PbGe8Si3 in P3m1, trigonal, applied [1-100]–[11-20] shear of +0.75%; r2SCAN; strain energy: 0.126 meV per atom; stress in shear: 0.317 GPa
BeZn4S4Te in R3m, rhombohedral, uniaxial [11-20] strain of -1.2%; PET-MAD-S 1.6 (machine-learned potential); strain energy: 0.812 meV per atom; uniaxial stress (tension positive): -1.060 GPa
Cd5ZnSSe5 in R3, rhombohedral, -1% (0001) biaxial strain; r2SCAN; strain energy: 1.555 meV per atom; avg. in-plane stress (+ = tension): -0.927 GPa
InGa3NP2As in Pmm2, orthorhombic, +3% (001) biaxial strain; LDA; strain energy: 13.54 meV per atom; avg. in-plane stress (+ = tension): 3.654 GPa